formula  space group  theory  remark  total magnetic moment per formula unit [μB]
Ba4Ir2O9  P-3m1  HSE  -  4.00
Tl4CdF6  I4/mmm  HSEsol  -  0.00
Mg3MnO4  Cmmm  r2SCAN+U  -  0.00
TiPt5Cd2  P4/mmm  r²SCAN  -  0.00
V5Si3  I4/mcm  GGA-PBE  -  0.00
K5Co2O4  P-1  r²SCAN  -  0.00
RbRu(CN)3  Fm-3m  r2SCAN+rVV10  -  0.00
CsLiBr2  P4/nmm  r2SCAN+rVV10  -  0.00
MgSnAsP  Cc  r²SCAN  -  0.00
Cs12Ag5Bi6InBr36  C2/m  HSEsol  -  0.00
TiCd2  P6/mmm  r²SCAN  other calculations of this phase find no net moment  1.47
Mo4AlS8  I-4m2  GGA-PBEsol  doubtful: the cell isn't fully relaxed  0.48
MgAg2Sb  Cmcm  r²SCAN  -  0.00
HfNb2Cr2N5  Imm2  HSE  another spin order may be lower  4.06
IrTe2  P-3m1  r2SCAN+D4  -  0.00
MgNiMnF6  P-421m  r2SCAN+U  -  0.00
AgFeSnO4  Pmc21  PBE+U  -  0.00
BaSr3Pd  Pmn21  r2SCAN+rVV10  -  0.37
LiAuSn  P63/mmc  r2SCAN+rVV10  -  0.00
EuGa2Se4  Fddd  BLYP  in its own antiferromagnetic order  0.00
MnIrCoAl  F-43m  r2SCAN-L  other calculations of this phase find no net moment  4.03
Bi2O5  C2/c  r²SCAN  -  0.00
Ni2RhTe2  P21/m  r²SCAN  -  0.00
Y2HfS5  Pnma  r2SCAN+rVV10  -  0.00